According to DD-RSH-CAM, interstitial hydrogen (H_i) in ordered Hg0.25Cd0.75Se (Pmn2_1) has a (0/1+) charge transition level above the VBM of 1.56 eV and a (0/1+) charge transition level below the CBM of 0.00 eV.
According to HSE06, Al on Ge's site in LaInGeS4 (P21) (remark: further charges may be stable) has a (1-/1+) charge transition level above the VBM of 0.51 eV and a (1-/1+) charge transition level below the CBM of 1.66 eV.
According to r2SCAN+rVV10 with HSE06 band edges, a missing aluminum atom (v_Al) in AgCdAlTe3 (Cm) (remark: further charges may be stable) has a (1-/1+) charge transition level above the VBM of 0.02 eV, a (1-/1+) charge transition level below the CBM of 1.30 eV, a (3-/2-) charge transition level above the VBM of 0.93 eV and a (3-/2-) charge transition level below the CBM of 0.40 eV.
At the r2SCAN+rVV10 with HSE06 band edges level, fluorine on the sulfur site (F_S) in RhSF (P3m1) shows a (0/1+) charge transition level above the VBM of 0.99 eV, a (0/1+) charge transition level below the CBM of 1.06 eV, a (1-/0) charge transition level above the VBM of 1.41 eV and a (1-/0) charge transition level below the CBM of 0.64 eV.
At the r2SCAN+rVV10 with HSE06 band edges level, a substitutional phosphorus impurity at the selenium site (P_Se) in HfSe3 (hafnium triselenide) (P2_1/m) (site 2e at 0.61 0.25 0.83) shows a (1-/0) charge transition level above the VBM of 0.43 eV and a (1-/0) charge transition level below the CBM of 0.52 eV.
According to r2SCAN+rVV10 with HSE06 band edges, a tin self-interstitial (Sn_i) in chalcopyrite MgSnAs2 (remark: further charges may be stable) has a (1+/2+) charge transition level above the VBM of 0.85 eV, a (1+/2+) charge transition level below the CBM of 0.44 eV, a (0/1+) charge transition level above the VBM of 1.06 eV and a (0/1+) charge transition level below the CBM of 0.24 eV.
At the r2SCAN with HSE06 band edges level, a missing oxygen atom (v_O) in orthorhombic caesium sulfate (site 4c at 0.44 0.25 0.59) (remark: further charges may be stable; From another starting structure this defect rearranged the whole cell, so a lower form exists, its energies are upper limits, and its levels may be wrong) shows a (0/1+) charge transition level above the VBM of 1.85 eV and a (0/1+) charge transition level below the CBM of 5.17 eV.
According to HSE06, interstitial H in LaCuTeS (P21/c) (remark: further charges may be stable) has a (1-/1+) charge transition level above the VBM of 0.54 eV and a (1-/1+) charge transition level below the CBM of 0.53 eV.